{"formula": "Rh₂SbZr", "sg": "P6₃/mmc", "xc": "r²SCAN", "reflectivity (450 nm) [%]": 51, "reflectivity (550 nm) [%]": 40, "reflectivity (633 nm) [%]": 43, "reflectivity (650 nm) [%]": 45}
{"formula": "MnFeRh6", "sg": "P4/mmm", "xc": "r²SCAN", "hyperbolic bandwidth [eV]": 0.00, "mean interband ε″ (800–2500 nm)": 85}
{"formula": "Cu₃Ge₅La₂", "sg": "Ibam", "xc": "r²SCAN", "g(E_F) [per eV per atom]": 0.31}
{"formula": "Pd6Cu5Ge", "sg": "Cmmm", "xc": "r²SCAN", "calculated E_gap [eV]": 0.00}
{"formula": "Cu₂F₁₂Ra₂V", "sg": "P1̄", "xc": "r²SCAN+U", "cell volume per atom [Å³ per atom]": 14.1}
{"formula": "Ta4NiCo", "sg": "I422", "case": "+1.5% uniaxial strain along [001]", "xc": "SevenNet-l3i5 (machine-learned potential)", "cell volume per atom [Å³ per atom]": 15.7}
{"formula": "Ba2ScO4", "sg": "I4/mmm", "case": "(101) surface, ending in half a plane of O over Ba", "xc": "r²SCAN", "γ_surf [J m⁻²]": 0.84}
{"formula": "Na4PaF10", "sg": "P4/m", "xc": "HSE", "calculated direct gap E_g^dir [eV]": 3.90, "calculated band gap including spin-orbit coupling [eV]": 3.89}
{"formula": "Nb₆Pt₅Rh", "sg": "Immm", "xc": "r²SCAN", "Bader volume averaged over Nb sites [Å³]": 13.3, "Bader volume averaged over Rh sites [Å³]": 16.9, "Bader volume averaged over Pt sites [Å³]": 19.2}
{"formula": "Zn(N₃)₂ (zinc azide)", "sg": "P2₁/c", "case": "point defect V_N, at (0.41, 0.57, 0.82) on a 4e lattice site", "xc": "r²SCAN+rVV10 with HSE06 band edges", "ZPL for capture of a valence-band hole (initial charge state 0) [eV]": 3.29, "reorganisation energy λ for hole capture by a centre of charge 0 [eV]": 1.77, "⟨ħω⟩ (h⁺ capture, initial q = 0) [meV]": 88, "ΔE_b (classical, nonradiative hole capture, q = 0) [eV]": 0.32, "peak photon energy emitted if hole capture by the 0 charge state is radiative [eV]": 1.52, "FWHM at 300 K of the luminescence from hole capture by a centre of charge 0 [eV]": 0.96}
{"formula": "Au₂GaInS₄", "sg": "I4̄", "xc": "r²SCAN", "calculated E_gap [eV]": 0.00}
{"formula": "AgO₈PuSc₂", "sg": "C2/m", "xc": "r²SCAN", "ΔE to next VB (same spin) [eV]": 0.06}
{"formula": "Zr6NiIn2", "sg": "P-62m", "xc": "HSE", "wavenumber of the lowest-lying optical phonon at the Brillouin zone centre (negative if imaginary) [cm^-1]": 77.99}
{"formula": "Cl₆Na₂RhTl", "sg": "R3", "xc": "r²SCAN+rVV10", "zz component of the Tl electric-field-gradient tensor in its principal axis system [×10²¹ V/m²]": 2.35, "thallium electric field gradient (EFG) asymmetry parameter": 0.00, "zz component of the Rh electric-field-gradient tensor in its principal axis system [×10²¹ V/m²]": 0.144, "rhodium electric field gradient (EFG) asymmetry parameter": 0.00}
{"formula": "NiTe₂/ZrS₃ monolayer", "xc": "r²SCAN+rVV10", "unrelaxed separation energy per unit area [J m⁻²]": 0.294, "vertical distance between the monolayer and the surface [Å]": 3.46, "contact work function [eV]": 4.65, "change in E_vac after adding the 2D layer [eV]": 0.190}
{"formula": "Ti2Ni3Si", "sg": "P63/mmc", "xc": "r²SCAN", "theoretical density [g/cm³]": 6.71, "energy relative to competing phases [meV per atom]": 19, "cohesive energy per atom [eV atom⁻¹]": 5.30, "density of states at the Fermi energy [per eV per atom]": 0.86}